EuIrAgH$_{6}$ (europium iridium silver hydride) (F$\bar{4}$3m, no. 216) / r2SCAN / rms displacement along one axis at 298 K (Eu): 0.095 Å / rms displacement along one axis at 298 K (Ir): 0.089 Å / rms displacement along one axis at 298 K (Ag): 0.170 Å / rms displacement along one axis at 298 K (H): 0.187 Å
ZnCaOSe (P6$_{3}$mc, no. 186) / r2SCAN / rms displacement along one axis at 298 K (Ca): 0.101 Å / rms displacement along one axis at 298 K (Zn): 0.103 Å / rms displacement along one axis at 298 K (O): 0.096 Å / rms displacement along one axis at 298 K (Se): 0.094 Å
B$_{13}$N$_{2}$ (C2/m, no. 12) / r2SCAN / rms displacement along one axis at 298 K (B): 0.060 Å / rms displacement along one axis at 298 K (N): 0.053 Å
ordered Hg$_{0.5}$Cd$_{0.5}$Te (I$\bar{4}$2d, no. 122) / r2SCAN+rVV10 / rms displacement along one axis at 298 K (Hg): 0.199 Å / rms displacement along one axis at 298 K (Cd): 0.167 Å / rms displacement along one axis at 298 K (Te): 0.146 Å
CaMg3Si4O12 (C2) / r2SCAN / rms displacement along one axis at 298 K (Ca): 0.080 Å / rms displacement along one axis at 298 K (Mg): 0.077 Å / rms displacement along one axis at 298 K (Si): 0.062 Å / rms displacement along one axis at 298 K (O): 0.080 Å
La$_{4}$Cu$_{6}$MnS$_{10}$ (lanthanum copper manganese sulfide) (P$\bar{1}$, no. 2) / r2SCAN / rms displacement along one axis at 298 K (La): 0.087 Å / rms displacement along one axis at 298 K (Cu): 0.124 Å / rms displacement along one axis at 298 K (Mn): 0.137 Å / rms displacement along one axis at 298 K (S): 0.090 Å
Zn$_{2}$MnBa$_{2}$As$_{2}$O$_{2}$ (I4/mmm, no. 139) / r2SCAN / rms displacement along one axis at 298 K (Ba): 0.091 Å / rms displacement along one axis at 298 K (Mn): 0.104 Å / rms displacement along one axis at 298 K (Zn): 0.105 Å / rms displacement along one axis at 298 K (As): 0.090 Å / rms displacement along one axis at 298 K (O): 0.100 Å
Mg$_{2}$Rh intermetallic (I4/mmm, no. 139) / r2SCAN / rms displacement along one axis at 298 K (Mg): 0.094 Å / rms displacement along one axis at 298 K (Rh): 0.089 Å
platinum(II) sulfate (P4$_{2}$/m, no. 84) / r2SCAN / rms displacement along one axis at 298 K (Pt): 0.084 Å / rms displacement along one axis at 298 K (S): 0.084 Å / rms displacement along one axis at 298 K (O): 0.103 Å
half-Heusler PbPdZr / r2SCAN / rms displacement along one axis at 298 K (Zr): 0.072 Å / rms displacement along one axis at 298 K (Pd): 0.075 Å / rms displacement along one axis at 298 K (Pb): 0.075 Å
Ca$_{8}$N$_{4}$Se (F$\bar{4}$3m, no. 216) / r2SCAN / rms displacement along one axis at 298 K (Ca): 0.112 Å / rms displacement along one axis at 298 K (N): 0.110 Å / rms displacement along one axis at 298 K (Se): 0.135 Å
Mg$_{2}$Co$_{3}$CrS$_{8}$ (magnesium cobalt chromium sulfide) (R$\bar{3}$m, no. 166) / r2SCAN / rms displacement along one axis at 298 K (Mg): 0.088 Å / rms displacement along one axis at 298 K (Co): 0.068 Å / rms displacement along one axis at 298 K (Cr): 0.076 Å / rms displacement along one axis at 298 K (S): 0.079 Å
CaCu$_{2}$O$_{4}$ (calcium copper oxide) (I4$_{1}$/a, no. 88) / r2SCAN / rms displacement along one axis at 298 K (Ca): 0.077 Å / rms displacement along one axis at 298 K (Cu): 0.065 Å / rms displacement along one axis at 298 K (O): 0.079 Å
CaMn$_{3}$O$_{13}$P$_{3}$ (P2$_{1}$/m, no. 11) / r2SCAN+U / rms displacement along one axis at 298 K (Ca): 0.105 Å / rms displacement along one axis at 298 K (Mn): 0.089 Å / rms displacement along one axis at 298 K (P): 0.080 Å / rms displacement along one axis at 298 K (O): 0.105 Å
CaFe3O(PO4)3 (P21/m) / r2SCAN+U / rms displacement along one axis at 298 K (Ca): 0.090 Å / rms displacement along one axis at 298 K (Fe): 0.074 Å / rms displacement along one axis at 298 K (P): 0.071 Å / rms displacement along one axis at 298 K (O): 0.097 Å
2H-WS2 (P63/mmc) / r2SCAN+rVV10 / rms displacement along one axis at 298 K (W): 0.065 Å / rms displacement along one axis at 298 K (S): 0.075 Å
LiCaAs (lithium calcium arsenide) (Pnma, no. 62) / r2SCAN / rms displacement along one axis at 298 K (Li): 0.122 Å / rms displacement along one axis at 298 K (Ca): 0.099 Å / rms displacement along one axis at 298 K (As): 0.089 Å
Rb$_{2}$Mn$_{3}$S$_{4}$ (rubidium manganese sulfide) (Ibam, no. 72) / r2SCAN+rVV10 / rms displacement along one axis at 298 K (Rb): 0.139 Å / rms displacement along one axis at 298 K (Mn): 0.110 Å / rms displacement along one axis at 298 K (S): 0.113 Å
CeY$_{4}$N$_{5}$ (cerium yttrium nitride) (I4/m, no. 87) / r2SCAN / rms displacement along one axis at 298 K (Ce): 0.057 Å / rms displacement along one axis at 298 K (Y): 0.060 Å / rms displacement along one axis at 298 K (N): 0.073 Å
YTa7O19 (P-6c2) / r2SCAN / rms displacement along one axis at 298 K (Y): 0.081 Å / rms displacement along one axis at 298 K (Ta): 0.063 Å / rms displacement along one axis at 298 K (O): 0.083 Å